Computed values

At the DFT-r2SCAN level, Ag6Se2S in #136 shows a unit cell volume of 419.0 Å³ and a number of formula units Z of 2. At the DFT-r2SCAN level, Y12Co6Cu in Im-3 shows a unit cell volume (38 atoms) of 900.2 Å³. According to PET-OMAD-S (machine-learned potential), TaV5N6 in P-62m has a unit cell volume (12 atoms) of 104.3 Å³. At the PET-MAD-S 1.6 (machine-learned potential) level, Sr3AsBi in #59 shows a unit cell volume (Z = 2) of 365.4 Å³. According to DFT-PBE, BaSiF6 in #166 has a unit cell volume (hexagonal axes, Z = 3) of 329.3 Å³ and a volume per atom of 13.72 Å³. According to DFT-r2SCAN, LaY3Hf2Ta2N10 in #6 has a unit cell volume (Z = 1) of 237.8 Å³. At the DFT-r2SCAN level, CdCrTe2 in R3m shows a unit cell volume (hexagonal axes) of 393.5 Å³ and a number of formula units Z of 3. According to r²SCAN+U, BaCo2V2O8 in #148 has a unit cell volume (hexagonal axes, 39 atoms) of 501.9 Å³. At the optB86b-vdW level, SrCuSn2Si in #107 shows a unit cell volume (10 atoms) of 230.7 Å³. At the DFT-r2SCAN level, Sc2Ni2Pb in Immm shows a unit cell volume of 176.2 Å³ and a number of atoms in the cell of 10. At the r²SCAN+rVV10 level, Cs2Pb2Sn2O7 in P-3m1 shows a unit cell volume (Z = 1) of 288.9 Å³. At the DFT-r2SCAN level, Rh2IrSe6 in #12 shows a unit cell volume (Z = 2) of 347.8 Å³ and a volume per atom of 19.32 Å³. At the r²SCAN+rVV10 level, AgBi2SbO6 in Pc shows a unit cell volume (20 atoms) of 286.8 Å³. According to DFT-r2SCAN, CoNi3Ge2Si2 in #6 has a unit cell volume (Z = 1) of 99.67 Å³. At the DFT-PBEsol level, Cu2Ti3TeP6O24 in #146 shows a unit cell volume (hexagonal axes) of 1371 Å³ and a number of formula units Z of 3. According to PET-OMAD-S (machine-learned potential), Sb3Al5N7P in #156 has a unit cell volume (16 atoms) of 218.5 Å³. According to DFT-PBEsol, Fe2Pt2Ni5 in C2/m has a unit cell volume (18 atoms) of 212.7 Å³ and a volume per atom of 11.82 Å³. At the PET-MAD-S 1.6 (machine-learned potential) level, ZnS in #160 shows a unit cell volume (hexagonal axes) of 470.3 Å³ and a number of atoms in the cell of 24. At the BEEF-vdW level, Cd2NiC10N4O8H14Cl4 in #2 shows a unit cell volume (Z = 1) of 560.3 Å³. According to r²SCAN+U, Ruddlesden–Popper Sr3V2O7 in #139 has a unit cell volume (24 atoms) of 302.4 Å³ and a volume per atom of 12.60 Å³. According to r²SCAN+rVV10, Cs2Cu2ZrSe4 in C222 has a unit cell volume of 504.7 Å³, a number of atoms in the cell of 18 and a volume per atom of 28.04 Å³. According to HISS, TaNbIr4Al6 in I4/mmm has a unit cell volume of 341.6 Å³, a number of formula units Z of 2 and a volume per atom of 14.23 Å³. At the SevenNet-l3i5 (machine-learned potential) level, ZrSnTe4 in P-4m2 shows a unit cell volume of 195.0 Å³ and a number of formula units Z of 1. According to r²SCAN+rVV10, BaSrSb3 in #52 has a unit cell volume of 693.6 Å³, a number of formula units Z of 4 and a volume per atom of 34.68 Å³. According to MS0, TaNi2Si2 in Fmmm has a unit cell volume (Z = 4) of 250.4 Å³ and a volume per atom of 12.52 Å³. According to PET-OMAD-S+D3(BJ) (machine-learned potential), Ga3PAsSb in #156 has a unit cell volume (Z = 4) of 548.7 Å³. At the DFT-r2SCAN level, La2Ni2In in #65 shows a unit cell volume (10 atoms) of 231.2 Å³. According to DFT-r2SCAN, LaVMn2 in #129 has a unit cell volume (8 atoms) of 155.2 Å³ and a volume per atom of 19.40 Å³. According to DFT-HSE06, ZrWGeSi3 in #99 has a unit cell volume of 91.01 Å³ and a number of atoms in the cell of 6. According to DFT-HSE06, CdMn3Se2Te2 in #160 (remark: not the ground state) has a unit cell volume (hexagonal axes, Z = 3) of 724.3 Å³. According to optB88-vdW, rhombohedral BaBiO3 in R-3 has a unit cell volume (hexagonal axes, Z = 6) of 522.2 Å³. At the DFT-r2SCAN level, CoAg2Cu3Sn6 in #156 shows a unit cell volume of 236.2 Å³ and a number of formula units Z of 1.